Crystal; Space group; Case; Functional; Result
Cs₂Cu₂Cl₂IBr; Amm2; uniaxial [001] strain of +4.5%, laterally clamped; PET-MAD-S 1.6 (machine-learned potential); minimum optical phonon frequency ω_min at the Γ point (imaginary modes negative) 37.04 cm-1
Cs₃Ag₂PuCl₈; C2/m; -; r2SCAN+U; "energy above the convex hull 65 meV per atom; mass per unit volume 3.85 g/cm3"
SrSc3As3; R3m; -; r2SCAN; formation energy -1.28 eV atom⁻¹
Tl₂CuInF₆; Fm3̄m; -; r2SCAN; "energy above the convex hull 75 meV per atom; cohesive energy of the solid 3.70 eV atom⁻¹; mass per unit volume 7.41 g/cm3; formation energy with SOC -2.091 eV atom⁻¹"
Ag₂MgInTe₄; I4̄; -; r2SCAN+rVV10; density of states at the Fermi level with spin-orbit coupling 0.54 per eV per atom
RbTlI₂(101̄0) slab; R3̄m; 4.3 Å slab; N12-SX; calculated minimum direct energy gap 2.579 eV
In₄C₂SSe; I4̄; -; r2SCAN; "directional harmonic mean hole mass ⟨1/mh*⟩⁻¹ 0.178 m_e; Hill-averaged shear modulus GH 38.43 GPa; Hill-averaged Young's modulus 100.0 GPa; C11 119.8 GPa; C12 66.02 GPa"
BaCa₂Zn₂; Cmmm; -; HISS; minimum optical phonon frequency ω_min at the Γ point (imaginary modes negative) 54.36 cm-1